Simulation summary

B2 HfRh was studied in HSE06 hybrid DFT, where its volume of the unit cell (2 atoms) equals 34.14 Å³.